Calculated properties

We ran r²SCAN on rhombohedral Mn2RuN [R3m, no. 160] and found that its total magnetic moment is 0.00 μB/formula unit. We ran r2SCAN+rVV10 on cubic Rb4PaU3S12 [Im-3m, no. 229] and found that its magnetic moment is 0.00 μB per formula unit.